DFT results

With the Bethe-Salpeter equation for an X-ray absorption spectrum (on r2SCAN's bands), we obtain for (N2O4)(Br2) in P-1 a BSE-calculated cross-section σ at the first peak of the nitrogen K-edge NEXAFS spectrum of 6.857 Mb.